DFT results

| Formula | Symmetry | System | Theory | Resistivity at 600 K by DMFT [μΩ cm] |
|---|---|---|---|---|
| Ta<sub>2</sub>VCo<sub>20</sub>B<sub>6</sub> | #225 | double counting: fixed, bands: r2scan, kelvin: 600 | r2SCAN+DMFT at 600 K with a fixed double counting, paramagnetic, with an assumed rate for phonons | 98 |